Computed values

- HfZrTiPd4As4 (Pm): DFT-r2SCAN volume of the unit cell 194.6 Å³, number of atoms in the cell 11, volume per atom 17.69 Å³
- Fe6Co (I4/mmm): DFT-r2SCAN cell volume (Z = 2) 162.4 Å³